Compound	Symmetry	Theory	Result
monoclinic YGaAl$_{2}$N$_{4}$	Cm, no. 8	PBEsol	unit-cell volume (Z = 2) 198.8 Å³
hexagonal MgZn$_{2}$O$_{3}$	P6$_{3}$mc, no. 186	PET-OMat-S (machine-learned potential)	unit-cell volume 148.2 Å³; number of atoms in the cell 12
ScSbSTe2	Cm	PBE+D3(BJ)	unit-cell volume 545.1 Å³; number of formula units Z 4; volume per atom 27.25 Å³
monoclinic MgSnZn$_{2}$O$_{4}$	C2/m, no. 12	PBE+D3(BJ)	unit-cell volume (Z = 2) 189.1 Å³; volume per atom 11.82 Å³
Rh2Sn3Pb	Fmm2	CHGNet 0.3.0 (machine-learned potential)	unit-cell volume 508.4 Å³; number of formula units Z 4
tetragonal Ni$_{2}$AgIn	P4/mmm, no. 123	PBEsol	unit-cell volume (4 atoms) 56.25 Å³; volume per atom 14.06 Å³
IrSe2	P42/mnm	revPBE	unit-cell volume 131.9 Å³; number of atoms in the cell 6
Cs3Fe2Cl9	P63/mmc	r²SCAN+U+rVV10	unit-cell volume 794.4 Å³; number of formula units Z 2; volume per atom 28.37 Å³